First-principles data

## SrGeSSe (P4/mmm)
MS0 results
unit-cell volume (4 atoms): 103.8 Å³
volume per atom: 25.96 Å³

## TiVO4 (Pc)
PBEsol results
volume of the unit cell (12 atoms): 120.5 Å³

## InAl3As4 (P-43m)
r2SCAN+rVV10 results
cell volume V: 191.0 Å³
number of formula units Z: 1

## B1 zirconium(IV) carbide
r²SCAN results
unit cell volume (Z = 4): 104.6 Å³
volume per atom: 13.07 Å³

## Ta3Mo4Cr (P4/mmm)
r²SCAN results
unit cell volume: 127.3 Å³
number of atoms in the cell: 8

## K3Ba6Bi2SbO3 (C2/m)
PBEsol results
volume of the unit cell: 903.9 Å³
number of atoms in the cell: 30

## PdHf2Te4 (P3m1)
r2SCAN+rVV10 results
cell volume: 199.0 Å³
number of formula units Z: 1
volume per atom: 28.43 Å³

## TiMoCu2 (Imm2)
PBEsol results
conventional cell volume (8 atoms): 108.1 Å³
volume per atom: 13.51 Å³

## ErTmF6 (Fm-3m)
r²SCAN results
unit-cell volume (32 atoms): 625.3 Å³

## trirutile-type Al2TeO6
PBE results
volume of the conventional unit cell (18 atoms): 179.6 Å³
volume per atom: 9.980 Å³

## As2SSeBrCl (Pm)
PBE+D3(BJ) results
unit cell volume: 284.2 Å³
number of formula units Z: 2

## MgSn5Te6 (C2/m)
PBEsol results
unit cell volume: 728.1 Å³
number of atoms in the cell: 24